Computed values

Q: What does r2SCAN+rVV10 give for KAg2YBr6 [R3]?
A: The energy separation ΔE to the next valence band is 0.00 eV.

Q: What does r2SCAN+rVV10 give for amorphous Zr60Ta23Ge17 oxide (remark: a learned potential made the glass)?
A: The volumetric mass density is 5.909 g cm⁻³, the tensile modulus is 115.410 GPa, the average cation coordination is 5.968, the average nearest-neighbor bond length is 2.057 Å and the E_form is -3.177 eV/atom.

Q: What does DFT (r2SCAN) give for Ru2FeCr [P4/mmm, no. 123]?
A: The dip position in the reflection spectrum is 670 nm and the R at the reflectance dip is 64 %.

Task: estimate the DFT (r2SCAN) result for Sn3PdNi2Sc3 [P-62m, no. 189].
Answer: average Bader charge of Sc 1.54 e, average Bader charge of Ni -1.14 e, average Bader charge of Pd -1.15 e and average Bader charge of Sn -0.40 e